Within r²SCAN, niobium incorporated on the zirconium sublattice adjacent to hafnium incorporated on the zirconium sublattice (Nb_{Zr}–Hf_{Zr}) in m-ZrO2 is found to have an energy of the lowest-lying structure found with net charge +1 and pair distance 4.56 Å, referenced to the closest pair of 0.00 eV. Within r²SCAN, C on Si's site next to a vacancy of Si in diamond cubic Si [Fd-3m] is found to have an energy of the lowest-lying structure found with net charge 0 and pair distance 3.85 Å, referenced to the closest pair of 0.29 eV, an energy of the lowest-lying structure found with net charge 0 and pair distance 4.52 Å, referenced to the closest pair of 0.43 eV and an energy of the lowest-lying structure found with net charge 0 and pair distance 5.45 Å, referenced to the closest pair of 0.47 eV. Within r²SCAN, a sulfur-site vacancy adjacent to phosphorus incorporated on the sulfur sublattice (V_{S}–P_{S}) in 2H-MoS2 [P6_3/mmc] is found to have an energy of the lowest-lying structure found with net charge -1 and pair distance 4.44 Å, referenced to the closest pair of -0.06 eV and an energy of the lowest-lying structure found with net charge -1 and pair distance 4.77 Å, referenced to the closest pair of 0.03 eV. Ba on Hf's site next to In on Hf's site in monoclinic HfO2 [P21/c] was studied in r²SCAN, where its energy of the lowest-lying structure found with net charge -3 and pair distance 4.54 Å, referenced to the closest pair equals 0.12 eV. Gallium incorporated on the germanium sublattice adjacent to aluminum incorporated on the germanium sublattice (Ga_{Ge}–Al_{Ge}) in tetragonal GeO2 was studied in r²SCAN, where its energy of the lowest-lying structure found with net charge -2 and pair distance 4.41 Å, referenced to the closest pair equals -0.14 eV. Al on Si's site next to O on C's site in 3C-SiC [F-43m] was studied in r²SCAN, where its energy of the lowest-lying structure found with net charge +1 and pair distance 3.61 Å, referenced to the closest pair equals 1.03 eV. Fluorine incorporated on the oxygen sublattice adjacent to copper incorporated on the zinc sublattice (F_{O}–Cu_{Zn}) in wurtzite ZnO was studied in r²SCAN, where its energy of the lowest-lying structure found with net charge 0 and pair distance 3.23 Å, referenced to the closest pair equals 0.56 eV, its energy of the lowest-lying structure found with net charge 0 and pair distance 3.79 Å, referenced to the closest pair equals 0.57 eV and its energy of the lowest-lying structure found with net charge 0 and pair distance 4.57 Å, referenced to the closest pair equals 0.57 eV. Within r²SCAN, F on O's site next to Sn on In's site in bixbyite In2O3 [Ia-3] is found to have an energy of the lowest-lying structure found with net charge +2 and pair distance 4.01 Å, referenced to the closest pair of -0.31 eV, an energy of the lowest-lying structure found with net charge +2 and pair distance 4.11 Å, referenced to the closest pair of -0.21 eV and an energy of the lowest-lying structure found with net charge +2 and pair distance 4.55 Å, referenced to the closest pair of -0.26 eV.